Computed values

Formula & Space group & System & Functional & Remark & Result \\
\hline
NiCuGaAl & F-43m & - & r²SCAN & - & R at λ = 450 nm 61 %; R at λ = 550 nm 59 %; R at λ = 633 nm 56 %; R at λ = 650 nm 55 % \\
Ni$_2$Ru$_3$ & Immm & - & PBEsol & - & density of electronic states g(E) within roughly 0.2 eV on either side of the Fermi level 1.341 states/eV per atom; Voigt–Reuss–Hill shear modulus 144.8 GPa; Young's modulus (Voigt–Reuss–Hill average) 373.0 GPa; Poisson's ratio (Voigt–Reuss–Hill average) 0.288; aggregate compressional wave velocity V$_P$ 6.539 km/s; transverse elastic wave velocity in the polycrystal 3.570 km/s \\
SnHgS$_2$ & P$\bar{3}$m1 & (11$\bar{2}$0) slab, 7.3 Å thin film & r²SCAN & - & surface ionization potential 5.24 eV \\
Pd8Bi & I4/mmm & - & r²SCAN & - & avg. Bader charge (Pd) -0.09 e; avg. Bader charge (Bi) 0.75 e \\
Ca$_3$AsP & P2$_1$/c & - & r2SCAN+rVV10 & - & vib. free energy (50 K) 32 meV atom⁻¹; vib. free energy (100 K) 29 meV atom⁻¹; vib. free energy (200 K) 11 meV atom⁻¹; vib. free energy (298 K) -18 meV atom⁻¹; vib. free energy (600 K) -148 meV atom⁻¹; vib. free energy (1000 K) -380 meV atom⁻¹ \\
BaGe(AsO4)2 & C2/m & (100) surface, ending in O over O and As, from the bulk band edges & HSE06 & - & E$_{vac}$ − E$_{CBM}$ 4.92 eV \\
Ba5Ho8Zn4O21 & I4/m & - & r²SCAN & 4f levels left out & energy above hull (E$_{hull}$) 0.0 meV atom⁻¹; crystallographic density D$_x$ 8.12 g/cc \\
LiAgFe$_2$S$_4$ & Pc & - & r²SCAN & - & crystallographic density D$_x$ 3.62 g/cc; ΔE vs. competing phases 0 meV atom⁻¹; cohesive energy (E$_{coh}$) 3.90 eV atom⁻¹ \\